When Sc2Cu2S2TeSe (#8) is calculated with MACE-MPA-0 (machine-learned potential), the volume of the conventional unit cell (16 atoms) is 339.7 Å³.

We ran DFT (PBE) on Nb3Mn8Al (#156) and found that its unit cell volume (Z = 1) is 155.2 Å³ and its volume per atom is 12.93 Å³.

When Ge2C3 (#44) is calculated with rev-vdW-DF2, the volume of the conventional unit cell (20 atoms) is 224.0 Å³ and the volume per atom is 11.20 Å³.

When Au5Pd (#155) is calculated with MACE-MPA-0 (machine-learned potential), the unit-cell volume (hexagonal axes) is 316.9 Å³, the number of atoms in the cell is 18 and the volume per atom is 17.61 Å³.

When Si5Ge2Sn3 (#8) is calculated with DFT (PBEsol), the unit cell volume is 484.4 Å³ and the number of formula units Z is 2.

We ran r2SCAN+rVV10 on TiSnO3 (#11) and found that its unit cell volume (10 atoms) is 140.4 Å³.

We ran PET-OMat-S (machine-learned potential) on HfTa3Si4 (Pmm2) and found that its unit-cell volume (8 atoms) is 132.4 Å³.

When YAlO3 (#167) is calculated with PET-OMAD-S (machine-learned potential), the cell volume V (hexagonal axes) is 301.9 Å³ and the number of formula units Z is 6.

We ran PET-OMat-S (machine-learned potential) on LaHfAu2Ga2 (#187) and found that its unit cell volume is 127.1 Å³ and its number of formula units Z is 1.

When TaTiRu2 (#123) is calculated with PET-OMAD-S (machine-learned potential), the unit-cell volume is 59.17 Å³, the number of formula units Z is 1 and the volume per atom is 14.79 Å³.

When ScZr6Zn2 (#12) is calculated with DFT (r2SCAN), the volume of the unit cell (Z = 2) is 385.6 Å³.

We ran HSE06+D3 on In4(P2S6)3 (P21/c) and found that its cell volume V is 1198 Å³ and its number of formula units Z is 2.

We ran PBE+D3(BJ) on InTe (P-6m2) and found that its unit cell volume is 281.5 Å³ and its number of formula units Z is 4.

We ran optB88-vdW on MgLaMn2Al (#119) and found that its cell volume is 193.1 Å³, its number of atoms in the cell is 10 and its volume per atom is 19.31 Å³.

When BaAuSn (#187) is calculated with WC, the unit-cell volume is 87.30 Å³, the number of formula units Z is 1 and the volume per atom is 29.10 Å³.

When Ga4AlP5 (#119) is calculated with AM05, the volume of the conventional unit cell is 404.6 Å³ and the number of formula units Z is 2.